r2SCAN+U run on PuYBa2O6 (I4/m, no. 87) finished: formation energy = -3.41 eV atom⁻¹
r2SCAN+rVV10 run on In3Te (P4/mmm, no. 123) finished: real part of the dielectric constant at a wavelength of 633 nm = -19, imaginary part of the dielectric constant at a wavelength of 633 nm = 35
GGA-PBEsol run on HfSmSi (I4/mmm, no. 139) finished: theoretical energy band gap = 0.00 eV
GGA-PBEsol run on CaPbSn2O6 (Pmm2) finished: volume per atom = 13.4 Å3/atom